bixbyite indium(III) oxide
functional: r²SCAN
shear modulus μ: 64 GPa
elastic modulus: 172 GPa
experiment: In2O3 (phase not stated): Young's modulus = 160.03 GPa (film, 298 K, crystallised by plasma bombardment at -800 V bias, on glass, 30 nm indentation depth, nanoindentation)

M'-type ytterbium tantalate
functional: r²SCAN
shear modulus μ: 75.6 GPa
elastic modulus: 195 GPa
Poisson ratio: 0.29
volumetric mass density: 9.73 g cm⁻³
hydrostatic bulk modulus: 147 GPa
elastic anisotropy index Aᵁ: 0.47

tetragonal LaCrAsO [P4/nmm]
functional: r²SCAN
shear modulus μ: 36.7 GPa
elastic modulus: 95.3 GPa
Poisson ratio: 0.30
volumetric mass density: 6.19 g cm⁻³
hydrostatic bulk modulus: 78.0 GPa
elastic anisotropy index Aᵁ: 0.76

hexagonal platinum monogermanide [P63/mmc]
functional: r²SCAN
shear modulus μ: 50 GPa
elastic modulus: 137 GPa

hexagonal RbNbS2 [P-6m2]
functional: r2SCAN+rVV10
shear modulus μ: 49 GPa
elastic modulus: 121 GPa

tetragonal VMnNi6 [P4/mmm]
functional: r²SCAN
shear modulus μ: 104 GPa
elastic modulus: 267 GPa
Poisson ratio: 0.29
volumetric mass density: 8.63 g cm⁻³
hydrostatic bulk modulus: 208 GPa
elastic anisotropy index Aᵁ: 0.79

A15 trimolybdenum silicide [Pm-3n]
functional: r²SCAN
shear modulus μ: 141 GPa
elastic modulus: 360 GPa
experiment: Young's modulus = 295 GPa (A15)

monoclinic Sn2O(C4O4)·H2O [C2/m]
functional: r2SCAN+rVV10
shear modulus μ: 15.9 GPa
elastic modulus: 41.7 GPa
Poisson ratio: 0.31
volumetric mass density: 3.71 g cm⁻³
hydrostatic bulk modulus: 28.4 GPa
elastic anisotropy index Aᵁ: 3.3

tetragonal BaAgAl2Sn [I4mm]
functional: r²SCAN
shear modulus μ: 30.3 GPa
elastic modulus: 76.4 GPa
Poisson ratio: 0.26
volumetric mass density: 5.55 g cm⁻³
hydrostatic bulk modulus: 53.3 GPa
elastic anisotropy index Aᵁ: 0.36

orthorhombic Ca2GeSe4 [Pnma]
functional: r2SCAN+rVV10
shear modulus μ: 16 GPa
elastic modulus: 41 GPa

tetragonal Sr2Ni4GaGe3 [P-4m2]
functional: r²SCAN
shear modulus μ: 40.4 GPa
elastic modulus: 106 GPa
Poisson ratio: 0.31
volumetric mass density: 6.70 g cm⁻³
hydrostatic bulk modulus: 93.5 GPa
elastic anisotropy index Aᵁ: 0.77

tetragonal TiCo4Ga5 [P4/mmm]
functional: r²SCAN
shear modulus μ: 84.6 GPa
elastic modulus: 217 GPa
Poisson ratio: 0.28
volumetric mass density: 8.45 g cm⁻³
hydrostatic bulk modulus: 164 GPa
elastic anisotropy index Aᵁ: 0.83

β-lithium nitride
functional: r²SCAN
shear modulus μ: 50.0 GPa
elastic modulus: 122 GPa
Poisson ratio: 0.22
volumetric mass density: 1.72 g cm⁻³
hydrostatic bulk modulus: 71.4 GPa
elastic anisotropy index Aᵁ: 0.33
experiment: Li3N (phase not stated): density = 1.27 g/cm³ (hexagonal)

TiVSe3 [R-3]
functional: r²SCAN
shear modulus μ: 46.8 GPa
elastic modulus: 116 GPa
Poisson ratio: 0.24
volumetric mass density: 5.40 g cm⁻³
hydrostatic bulk modulus: 72.8 GPa
elastic anisotropy index Aᵁ: 0.51

hexagonal Ti2FeB6 [P6/mmm]
functional: r²SCAN
shear modulus μ: 217 GPa
elastic modulus: 506 GPa

hexagonal SrCu2Al3 [P6/mmm]
functional: r²SCAN
shear modulus μ: 62 GPa
elastic modulus: 149 GPa

rhombohedral Ca3FeRhO6 [R-3c]
functional: r2SCAN+U
shear modulus μ: 67.5 GPa
elastic modulus: 174 GPa
Poisson ratio: 0.29
volumetric mass density: 4.79 g cm⁻³
hydrostatic bulk modulus: 136 GPa
elastic anisotropy index Aᵁ: 0.36

tetragonal SrLaVO4 [I4mm]
functional: r2SCAN+U
shear modulus μ: 84.2 GPa
elastic modulus: 214 GPa
Poisson ratio: 0.27
volumetric mass density: 5.98 g cm⁻³
hydrostatic bulk modulus: 153 GPa
elastic anisotropy index Aᵁ: 0.17

HfZr2Pd9 [P4/mmm]
functional: r²SCAN
shear modulus μ: 81.9 GPa
elastic modulus: 215 GPa
Poisson ratio: 0.31
volumetric mass density: 11.5 g cm⁻³
hydrostatic bulk modulus: 190 GPa
elastic anisotropy index Aᵁ: 0.26

tetragonal Ti4NbIn5 [P4/mmm]
functional: r²SCAN
shear modulus μ: 60.9 GPa
elastic modulus: 152 GPa
Poisson ratio: 0.25
volumetric mass density: 7.41 g cm⁻³
hydrostatic bulk modulus: 99.6 GPa
elastic anisotropy index Aᵁ: 0.66

orthorhombic PbSc2Te3Se [Pnma]
functional: r²SCAN
shear modulus μ: 25 GPa
elastic modulus: 65 GPa

orthorhombic MoNiB [Pnma]
functional: r²SCAN
shear modulus μ: 164 GPa
elastic modulus: 418 GPa
Poisson ratio: 0.28
volumetric mass density: 8.98 g cm⁻³
hydrostatic bulk modulus: 310 GPa
elastic anisotropy index Aᵁ: 0.26

orthorhombic ZnPbP14 [Pnma]
functional: r²SCAN
shear modulus μ: 21.4 GPa
elastic modulus: 51.8 GPa
Poisson ratio: 0.21
volumetric mass density: 3.42 g cm⁻³
hydrostatic bulk modulus: 22.6 GPa
elastic anisotropy index Aᵁ: 3.1

C8H8AgF3N4O3S [P-1]
functional: r2SCAN+rVV10
shear modulus μ: 7.4 GPa
elastic modulus: 19.4 GPa
Poisson ratio: 0.31
volumetric mass density: 2.36 g cm⁻³
hydrostatic bulk modulus: 15.6 GPa
elastic anisotropy index Aᵁ: 2.8